Computed values

With DFT-r2SCAN, we obtain for substitutional silver on the gold site in Pd3Au2In3 [P6_3/mcm] (on 1 of 8 sublattice sites) a substitution energy of 0.05 eV. Calculations on Cs2YbIBrCl2 [I4mm] with r2SCAN+rVV10 yield a shortest Yb–Cl distance of 2.70 angstrom, a shortest Yb–Br distance of 2.85 angstrom, a shortest Yb–I distance of 3.13 angstrom and a shortest Cs–Cl distance of 3.62 angstrom. Calculations on a Rh2As(100) slab [Fm-3m] (outermost layer half a layer of As, subsurface 2 Rh) with DFT-r2SCAN yield a specific surface energy of 1.77 J/m². With DFT-HSE06, we obtain for Ba2SiSe5 [Cm] a calculated direct band gap of 1.82 eV and a calculated E_gap with SO coupling of 1.68 eV. With r2SCAN shifted to the HSE06 gap, we obtain for RaRhF6 [R-3m] a calculated absorption onset relative to the band gap of 0.08 eV, an absorption threshold for vertical transitions at α = 10 μm⁻¹ of 2.44 eV, a direct-transition absorption coefficient α(589 nm) of 0.00 per μm and a theoretical maximum power conversion efficiency of a 0.5 μm thick solar cell from direct absorption of 7.4 %. Calculations on SnPb4S2Te3 [I4mm] with DFT-r2SCAN (remark: doubtful: the gap is so narrow that the bands may be inverted) yield a m_h* (harmonic average over directions) of 0.252 mₑ. With r2SCAN+rVV10, we obtain for Sr2Au2Sb [Immm] a Re ε_r at 633 nm wavelength of 3.8 and an imaginary relative permittivity (2nk) at 633 nm of 14. Calculations on AgPbSn2Br8 [P2/m] with r2SCAN+rVV10 yield an atomic volume of 32.8 A^3/atom. With r2SCAN+D3(BJ)-ATM+SOC, we obtain for a neutral S vacancy (site 3 of 5) in a sheet of Pt3TeS5 (27-atom cell, from the pure elements) (remark: doubtful: it includes the strain energy of another functional's geometry) a formation energy of 2.22 eV. Calculations on La2Au3InAl4 [P-4m2] with DFT-r2SCAN yield a CIELAB lightness L* of 77, a CIELAB red-green coordinate a* of -3, a CIE b* of 1 and a CIE 1976 a,b chroma of 3. With DFT-r2SCAN, we obtain for ScZr2Fe [Imm2] a shortest Zr–Fe distance of 2.59 angstrom and a shortest Sc–Fe distance of 2.68 angstrom. Calculations on neutral antisite silicon on the germanium sublattice (site 3 of 7) in Ge7Si5 [Pm] (simulation box of 24 atoms) with DFT (LDA) yield a calculated maximum gap around the Fermi energy of 0.441 eV and a calculated HOMO-LUMO energy gap ΔE_HL of 0.441 eV. With r2SCAN+rVV10, we obtain for LiRhCdSn [F-43m] a shear elastic modulus of 39 GPa and a Young modulus of 104 GPa. With r2SCAN with HSE06 band edges, we obtain for the hydrogen interstitial in triclinic WO3 (at the allowed chemical potentials that minimize its formation energy) a formation energy at the VBM for charge state +1 of -2.46 eV and a formation energy at the VBM for charge state 0 of 0.50 eV. Calculations on conduction electrons in Ge2As2Se5 [P-3m1] with HSE06+SOC yield a maximum S²σ/τ at 900 K of 90 ×10¹⁰ W/(m K² s). Calculations on V3CrMn2 [P4/mmm] with r2SCAN+SOC yield a spin magnetization of 0.12 T.